Calculated properties

Ca5Pu3N8 in R-3m by r2SCAN meta-GGA => energy above the convex hull 2 meV/atom, cohesion energy 5.01 eV/atom, DOS at the Fermi level 0.15 per eV per atom, unrenormalized Sommerfeld coefficient γ$_{0}$ 5.4 mJ/(mol K²), density ρ 7.33 g/cm³, formation energy per atom including spin-orbit coupling -1.406 eV/atom
Ni6In2N in Fm-3m, (111) surface, 8.7 Å film by PBEsol+DMFT => electronic specific-heat coefficient γ 27.360 mJ/(mol K²)
Au2 Mg3 Sr2 in C2/m, no. 12 by r2SCAN meta-GGA => energy above the convex hull 16 meV/atom, cohesion energy 2.77 eV/atom, DOS at the Fermi level 0.46 per eV per atom, unrenormalized Sommerfeld coefficient γ$_{0}$ 7.56 mJ/(mol K²), density ρ 5.79 g/cm³, formation energy per atom including spin-orbit coupling -0.554 eV/atom
Ga1 O5 Sc1 Sr2 in Ima2, no. 46 by r2SCAN meta-GGA => S$_{vib}$ at 50 K 13.5 J/(mol K), S$_{vib}$ at 100 K 54.0 J/(mol K), S$_{vib}$ at 200 K 135.9 J/(mol K), S$_{vib}$ at 298 K 203.4 J/(mol K), S$_{vib}$ at 600 K 342.0 J/(mol K), S$_{vib}$ at 1000 K 452.7 J/(mol K)
WC-type RuB by PBEsol+DMFT => electronic specific-heat coefficient γ 1.380 mJ/(mol K²)
TiFe14Ga in Cmmm by r2SCAN meta-GGA => energy above the convex hull 11 meV/atom, cohesion energy 4.62 eV/atom, DOS at the Fermi level 0.55 per eV per atom, unrenormalized Sommerfeld coefficient γ$_{0}$ 20.6 mJ/(mol K²), density ρ 7.76 g/cm³
N4 Sc2 Ti3 in P-3m1, no. 164 by PBEsol+DMFT => electronic specific-heat coefficient γ 14.193 mJ/(mol K²)
double perovskite Ba$_{2}$ScNbO$_{6}$ in Fm-3m, no. 225 by r2SCAN meta-GGA => heat capacity at 50 K and constant volume 39 J/(mol K), heat capacity at 100 K and constant volume 98 J/(mol K), heat capacity at 200 K and constant volume 171 J/(mol K), heat capacity at 298 K and constant volume 205 J/(mol K), heat capacity at 600 K and constant volume 236 J/(mol K), heat capacity at 1000 K and constant volume 244 J/(mol K)